First-principles data

trigonal Al3 As3 Bi1 In1 [P3m1] by PET-OMat-S (machine-learned potential) -> heat of formation -0.22 eV atom⁻¹
orthorhombic Au7In2Bi intermetallic [Cmmm] by r²SCAN -> heat of formation -0.04 eV atom⁻¹